Calculated properties

compound & symmetry & method & result \\
\hline
AgPPtS$_{2}$ & Cmc2$_{1}$ & HSE06+D3 & unit cell volume 351.0 Å³; number of atoms in the cell 20 \\
Co6InGe & P4/mmm & r²SCAN & unit cell volume (Z = 1) 97.60 Å³; volume per atom 12.20 Å³ \\
O$_{6}$Si$_{2}$Ti & C2/c & r2SCAN+rVV10 & unit cell volume (36 atoms) 478.1 Å³; volume per atom 13.28 Å³ \\
Ge$_{6}$Nb$_{2}$V & C222 & r2SCAN+SOC & unit cell volume (18 atoms) 281.4 Å³; volume per atom 15.63 Å³ \\
Al$_{2}$AsP & R3m & PBE & unit cell volume (hexagonal axes) 266.0 Å³; number of formula units Z 3 \\
Ga$_{3}$IrLa & I4mm & PBEsol & unit cell volume (Z = 2) 194.2 Å³; volume per atom 19.42 Å³ \\
OS$_{2}$Y$_{2}$ & P2$_{1}$/c & r²SCAN & unit cell volume (Z = 4) 386.4 Å³ \\
I$_{6}$PbSn$_{2}$ & P$\bar{3}$1m & HSE06 & unit cell volume 419.2 Å³; number of formula units Z 1; volume per atom 46.58 Å³ \\
Ti2Mo & P-3m1 & r²SCAN & unit cell volume 48.78 Å³; number of atoms in the cell 3 \\
Cr$_{2}$Hf$_{3}$Ir$_{2}$Ti & I4mm & PBEsol & unit cell volume 253.3 Å³; number of formula units Z 2 \\
Cd$_{5}$S$_{2}$Se$_{3}$ & I$\bar{4}$m2 & PBE & unit cell volume 566.6 Å³; number of formula units Z 2; volume per atom 28.33 Å³ \\
Ta & Im-3m & r²SCAN & unit cell volume (2 atoms) 36.31 Å³ \\
CaNbVO6 & Cm & PBEsol & unit cell volume 231.2 Å³; number of atoms in the cell 18; volume per atom 12.84 Å³ \\
C$_{10}$H$_{4}$Bi$_{2}$S$_{2}$ & P2$_{1}$/c & HSE06+D3(BJ) & unit cell volume (36 atoms) 490.4 Å³ \\
AuCu$_{2}$GeTe$_{4}$ & I$\bar{4}$2m & r2SCAN+rVV10 & unit cell volume 431.7 Å³; number of atoms in the cell 16 \\
Te2O3F2 & P-1 & SevenNet-0+D3(BJ) (machine-learned potential) & unit cell volume (Z = 2) 189.2 Å³; volume per atom 13.51 Å³ \\
AuCuNa$_{2}$Se$_{2}$ & C2/m & SevenNet-0 (machine-learned potential) & unit cell volume 312.9 Å³; number of atoms in the cell 12; volume per atom 26.07 Å³ \\
AgCu$_{2}$Sn & R3m & PBEsol & unit cell volume (hexagonal axes, Z = 6) 370.9 Å³ \\
AgI$_{6}$Na & P$\bar{1}$ & HSE06 & unit cell volume (8 atoms) 372.9 Å³; volume per atom 46.62 Å³ \\
orthorhombic lanthanum tantalate & - & r2SCAN+rVV10 & unit cell volume 324.2 Å³; number of formula units Z 4 \\
Al$_{2}$CuRu & P4/mmm & PBEsol & unit cell volume 52.20 Å³; number of formula units Z 1 \\
Cl$_{5}$DyNa$_{2}$ & P2$_{1}$/c & r2SCAN+rVV10 & unit cell volume (32 atoms) 847.4 Å³ \\
Fe$_{2}$GaO$_{4}$ & P4$_{1}$ & r2SCAN+U & unit cell volume (28 atoms) 297.6 Å³ \\
C$_{2}$HfNb & P4/mmm & r²SCAN & unit cell volume 47.27 Å³; number of atoms in the cell 4 \\